Computed values

tetragonal Tb4PdZn3 (P4/mmm, no. 123), (104) surface plane | r²SCAN (remark: on (104), S next to Tb, H to Tb and Zn) | E_ads(dissociated H2S, adjacent fragments, r2SCAN) -2.49 eV